{"formula": "Ba4La3F17 (barium lanthanum fluoride)", "sg": "P1", "case": "F self-interstitial, at the allowed chemical potentials that minimize its formation energy", "xc": "r²SCAN with HSE06 band edges", "ΔHf (EF = E_VBM + Eg/2) [eV]": -2.21}
{"formula": "BaS3", "sg": "P21212", "case": "S vacancy, site 4c at 0.19 0.21 0.59, in the growth that favours it most", "xc": "r²SCAN+rVV10 with HSE06 band edges", "remark": "The perfect crystal gains by a distortion that a defect or a carrier set off in another calculation, so it is probably unstable at 0 K, and these numbers are for the undistorted form", "ΔHf (EF = E_VBM + Eg/2) [eV]": 0.66}
{"formula": "Ag2Al2S3Te", "sg": "C2", "case": "Mg incorporated on the Al sublattice, at the allowed chemical potentials that minimize its formation energy", "xc": "r²SCAN with HSE06 band edges", "remark": "further charges may be stable", "ΔHf (EF = E_VBM + Eg/2) [eV]": 0.86}
{"formula": "NaYRuH6 (sodium yttrium ruthenium hydride)", "sg": "F-43m", "case": "Y on the Na site, at the allowed chemical potentials that minimize its formation energy", "xc": "r²SCAN with HSE06 band edges", "remark": "further charges may be stable", "ΔHf (EF = E_VBM + Eg/2) [eV]": -1.91}
{"formula": "Ag3Cu3P2S8", "sg": "P1", "case": "Mg on Cu's site, site 1a at 0.49 0.84 0.25, in the growth that favours it most", "xc": "r²SCAN with HSE06 band edges", "remark": "further charges may be stable", "ΔHf (EF = E_VBM + Eg/2) [eV]": 1.11}
{"formula": "LaZn3As3", "sg": "Pnma", "case": "La on Zn's site, site 4c at 0.05 0.25 0.77, in the growth that favours it most", "xc": "r²SCAN with HSE06 band edges", "remark": "further charges may be stable", "ΔHf (EF = E_VBM + Eg/2) [eV]": 1.54}
{"formula": "Ga3AlO6", "sg": "P-1", "case": "Si on Ga's site, site 2i at 0.11 0.18 0.7, in the growth that favours it most", "xc": "r²SCAN with HSE06 band edges", "ΔHf (EF = E_VBM + Eg/2) [eV]": -0.83}
{"formula": "two-layer pseudowollastonite (calcium metasilicate)", "case": "C incorporated on the O sublattice, Wyckoff site 8f, x = 0.11, y = 0.31, z = 0.75, optimal growth conditions for forming this defect", "xc": "r²SCAN with HSE06 band edges", "remark": "further charges may be stable", "ΔHf (EF = E_VBM + Eg/2) [eV]": 4.01}
{"formula": "CdMg2S2Se", "sg": "Cmc21", "case": "Ni incorporated on the Mg sublattice, at the allowed chemical potentials that minimize its formation energy", "xc": "r²SCAN+rVV10 with HSE06 band edges", "ΔHf (EF = E_VBM + Eg/2) [eV]": 0.61}
{"formula": "rock-salt PbTe", "sg": "Fm-3m", "case": "Tm on Pb's site, in the growth that favours it most", "xc": "r²SCAN+rVV10 with HSE06 band edges", "ΔHf (EF = E_VBM + Eg/2) [eV]": -0.18}
{"formula": "orthorhombic beryllium silicon nitride", "case": "P incorporated on the Si sublattice, at the allowed chemical potentials that minimize its formation energy", "xc": "r²SCAN with HSE06 band edges", "remark": "further charges may be stable", "ΔHf (EF = E_VBM + Eg/2) [eV]": 0.34}
{"formula": "Sr2InTaO6", "sg": "I4/m", "case": "Ti on Ta's site, in the growth that favours it most", "xc": "r²SCAN with HSE06 band edges", "remark": "further charges may be stable; The perfect crystal gains by a distortion that a defect or a carrier set off in another calculation, so it is probably unstable at 0 K, and these numbers are for the undistorted form", "ΔHf (EF = E_VBM + Eg/2) [eV]": -0.29}
{"formula": "Sn3TeSe8", "sg": "R-3m", "case": "interstitial Se, in the growth that favours it most", "xc": "r²SCAN+rVV10 with HSE06 band edges", "ΔHf (EF = E_VBM + Eg/2) [eV]": 1.08}
{"formula": "SrThBr6 (strontium thorium bromide)", "sg": "Pmma", "case": "interstitial H atom, at the allowed chemical potentials that minimize its formation energy", "xc": "r²SCAN+rVV10 with HSE06 band edges", "ΔHf (EF = E_VBM + Eg/2) [eV]": 1.58}
{"formula": "SrMg2As2 (strontium magnesium arsenide)", "sg": "P-3m1", "case": "Se incorporated on the As sublattice, at the allowed chemical potentials that minimize its formation energy", "xc": "r²SCAN+rVV10 with HSE06 band edges", "remark": "further charges may be stable", "ΔHf (EF = E_VBM + Eg/2) [eV]": 0.00}
{"formula": "Ba2MgMoO6", "sg": "Fm-3m", "case": "Mg vacancy, in the growth that favours it most", "xc": "r²SCAN with HSE06 band edges", "ΔHf (EF = E_VBM + Eg/2) [eV]": 1.77}